Computed values

[PBEsol] Cs2SnBrClI4 [I4mm, #107]: conventional cell volume = 724.5 Å³, number of formula units Z = 2, volume per atom = 40.25 Å³
[PBE] CsBeF3 [Pnma, #62]: unit cell volume = 392.8 Å³, number of formula units Z = 4, volume per atom = 19.64 Å³
[r2SCAN] Li3CuS8 [C2/m, #12]: conventional cell volume = 416.2 Å³, number of formula units Z = 2
[PET-OMAD-S (machine-learned potential)] WV2 [Fd-3m, #227]: cell volume V = 330.0 Å³, number of formula units Z = 8, volume per atom = 13.75 Å³